Task: estimate the GGA-PBEsol result for orthorhombic ordered Mg0.4Cd0.6Se0.8Te0.2 (Imm2).
Answer: atomic volume 29 A^3/atom

Task: estimate the r²SCAN result for monoclinic La2C2Bi (C2/c).
Answer: Fermi-level DOS including spin-orbit effects 0.51 per eV per atom

Task: estimate the SevenNet-0 (machine-learned potential) result for rhombohedral RhBaF6 (R-3m).
Answer: atomic volume 15 A^3/atom

Task: estimate the r²SCAN result for Pd5InSe (P4/mmm).
Answer: atomic volume 17 A^3/atom

Task: estimate the r2SCAN with HSE06 band edges result for O on P's site in Ga4AsP3 (P-43m) (in the growth that favours it most).
Answer: defect formation energy with EF halfway between the VBM and CBM 2.23 eV

Q: What does r²SCAN give for Pb incorporated on the Cu sublattice (Pb_Cu) in stannite-type SnHgCu2Se4 (1 in 8)?
A: The ΔE_sub is 0.8 eV.

Task: estimate the GGA-PBEsol result for orthorhombic Lu3LaSe4F4 (Imm2).
Answer: computed bandgap 2.4 eV

Task: estimate the r2SCAN+U result for the tetragonal FeCuErSrO5 (101) surface (P4mm) (remark: may be polar).
Answer: γ_surf 1.1 J m-2

Task: estimate the r²SCAN result for Sr2Ir4ZnGa3 (P-4m2).
Answer: interband ε2 at 0.5 eV 62, interband ε2 at 0.75 eV 41, interband ε2 at 1 eV 32, interband ε2 at 1.25 eV 22, interband ε2 at 1.5 eV 25 and interband ε2 at 2 eV 22

Q: What does r2SCAN+rVV10 give for hexagonal Mo2PtSe2Te4 (P-6m2) (-1% biaxial strain in the (0001) plane)?
A: The cell parameter a is 3.522 Å, the lattice constant c is 21.01 Å, the volumetric mass density is 7.765 g cm⁻³, the average nearest-neighbor distance ⟨dNN⟩ is 2.661 Å, the d_min(Te–first shell) is 2.719 Å and the distance from tellurium to the furthest atom in its first coordination sphere is 2.720 Å.

Task: estimate the HSE06+BSE result for tetragonal YAsO2F2 (P-4m2).
Answer: Eb^exc of the direct-exciton ground state 0.428 eV, reflectivity R(λ = 589 nm) 20.35 % and index of refraction n for 589 nm light 2.644

Task: estimate the GGA-PBEsol result for cubic BiAuCaSr (F-43m).
Answer: softest optical mode frequency at q = 0 (negative if unstable) 37.79 cm^-1

Q: What does SevenNet-0 (machine-learned potential) give for cubic GaY3N (Pm-3m)?
A: The softest optical mode frequency at q = 0 (negative if unstable) is 68.26 cm^-1.

Task: estimate the r2SCAN+rVV10 result for triclinic C18H22CuN4O6 (P-1).
Answer: atomic volume 9 A^3/atom

Q: What does r²SCAN give for Rb4P2S6·6H2O (P21/c)?
A: The atomic volume is 16 A^3/atom.

Q: What does r²SCAN give for orthorhombic CuV2Si (Ama2) (on the lattice of V2CuGa) (remark: doubtful)?
A: The electronic DOS in a window of about ±0.2 eV centered on the Fermi energy is 0.786 states/eV per atom.

Q: What does r²SCAN give for cubic Co4CaAs12 (Im-3)?
A: The mean Ca Bader volume is 13.1 Å³, the mean Co Bader volume is 11.5 Å³ and the mean As Bader volume is 19.0 Å³.

Q: What does AMSET (on r2SCAN's bands) give for tetragonal MgAg2GeTe4 (I-42m)?
A: The μe in the photodiode is 1870.1 cm² V⁻¹ s⁻¹ and the mobility μp of holes in the photodiode material is 199.6 cm² V⁻¹ s⁻¹.

Task: estimate the vdW-DF3-opt2 result for Y5AgIn4 (P4/mmm).
Answer: electronic DOS in a window of about ±0.4 eV centered on the Fermi energy 0.742 states/eV per atom

Task: estimate the evGW0@r2SCAN result for triclinic ordered ZnSn0.5Si0.5SbP (P1).
Answer: computed bandgap 1.3 eV

Q: What does HSE12 give for rhombohedral ordered In0.5Al2.5N2As (R3)?
A: The computed lowest direct bandgap is 2.675 eV.

Q: What does r²SCAN give for LaNi2Cu3 (P6/mmm)?
A: The free-carrier plasma energy without interband screening is 3.79 eV, the minimum Drude plasma frequency over polarization directions is 3.56 eV, the plasmonic quality factor −ε1/ε2 at 633 nm is 0.38, the solar energy absorption of an opaque layer is 34 %, the luminous transmittance of a 10 nm thick film is 25 % and the hyperbolic window width is 0.00 eV.

Q: What does r²SCAN give for hexagonal ZrScN (P-6m2)?
A: The cell parameter a is 3.192 Å, the lattice constant c is 10.85 Å, the volumetric mass density is 5.208 g cm⁻³ and the average nearest-neighbor distance ⟨dNN⟩ is 2.374 Å.

Q: What does r²SCAN give for triclinic Ba4HF24P3 (P-1)?
A: The bulk modulus B is 31 GPa.